Calculated properties

Formula & Space group & Theory & Minimum direct quasiparticle gap within a single spin channel (G_0W_0, HSE06 starting point) [eV] & Splitting between majority- and minority-spin conduction band edges in HSE06-based G0W0 [eV] & G₀W₀(HSE06) fundamental gap [eV] & Splitting between majority- and minority-spin valence band edges in HSE06-based G0W0 [eV] \\
\hline
VCa$_2$O$_3$ & P$\bar{3}$m1 & G₀W₀@HSE06 & 3.96 & 0.00 & 3.93 & 0.00 \\